- Be1 Cu1 Pt1 in #63: r²SCAN logarithmic mean energy of the phonons that couple in r2SCAN 17.0 meV, product of λ and the phonons' mean square energy in r2SCAN 271 meV²
- Hf2 Ir1 Si2 in #127: r²SCAN logarithmic mean energy of the phonons that couple in r2SCAN 18.0 meV, product of λ and the phonons' mean square energy in r2SCAN 222 meV²
- Mo4ReP5 in P-6m2: r²SCAN logarithmic mean energy of the phonons that couple in r2SCAN 21.8 meV, London penetration depth without defects in r2SCAN 50 nm, coherence length without defects in r2SCAN 1123 nm, spread of the superconducting gap over the Fermi surface in r2SCAN 179 %, product of λ and the phonons' mean square energy in r2SCAN 341 meV²
- La1 Re2 Si2 in #74: r²SCAN logarithmic mean energy of the phonons that couple in r2SCAN 18.2 meV, product of λ and the phonons' mean square energy in r2SCAN 136 meV²
- SrAg2Si2 in I4/mmm: r²SCAN logarithmic mean energy of the phonons that couple in r2SCAN 18.4 meV, product of λ and the phonons' mean square energy 154 meV²
- P3 Sn1 in #166: r²SCAN logarithmic mean energy of the phonons that couple in r2SCAN 18.0 meV, London penetration depth without defects in r2SCAN 62 nm, coherence length without defects in r2SCAN 7175 nm, product of λ and the phonons' mean square energy in r2SCAN 224 meV²
- La10Dy2Al3Sn in Pm: r²SCAN logarithmic mean energy of the phonons that couple in r2SCAN 5.7 meV, London penetration depth without defects in r2SCAN 147 nm, coherence length without defects 12 nm, spread of the superconducting gap over the Fermi surface in r2SCAN 31 %, product of λ and the phonons' mean square energy in r2SCAN 105 meV²
- PtPb in P63/mmc: r²SCAN logarithmic mean energy of the phonons that couple in r2SCAN 7.4 meV, London penetration depth without defects in r2SCAN 38 nm, coherence length without defects in r2SCAN 276 nm, spread of the superconducting gap over the Fermi surface in r2SCAN 66 %, product of λ and the phonons' mean square energy 57 meV²
- Au2 Lu1 in #139: r²SCAN logarithmic mean energy of the phonons that couple in r2SCAN 9.4 meV, product of λ and the phonons' mean square energy in r2SCAN 22 meV²
- Se1 Tl1 in #166: r²SCAN logarithmic mean energy of the phonons that couple in r2SCAN 5.7 meV, London penetration depth without defects in r2SCAN 106 nm, coherence length without defects in r2SCAN 3010 nm, product of λ and the phonons' mean square energy in r2SCAN 39 meV²
- Cu1 In1 in #191: r²SCAN logarithmic mean energy of the phonons that couple in r2SCAN 11.2 meV, product of λ and the phonons' mean square energy in r2SCAN 62 meV²
- PdH in R3m: r²SCAN logarithmic mean energy of the phonons that couple in r2SCAN 30.2 meV, London penetration depth without defects in r2SCAN 44 nm, coherence length without defects in r2SCAN 14 nm, spread of the superconducting gap over the Fermi surface in r2SCAN 52 %, product of λ and the phonons' mean square energy in r2SCAN 2061 meV²